Simulation summary

Q: What does r2SCAN+rVV10 give for orthorhombic MgBr₂·H₂O [Pnma]?
A: The splitting of the top two valence bands is 0.00 eV.